Within DFT (r2SCAN), strontium calcium telluride (SrCa$_5$Te$_6$) (C2/m) is found to have a unit-cell volume of 800.1 Å³, a number of formula units Z of 2 and a volume per atom of 33.34 Å³. gallium oxide (Ga$_2$O$_3$) (Pnma) was studied in SevenNet-0+D3(BJ) (machine-learned potential) (remark: doubtful: the cells may differ in a second way, such as a distortion that only some of them made, so their differences needn't come from the stated change), where its cell volume equals 230.8 Å³ and its number of atoms in the cell equals 20.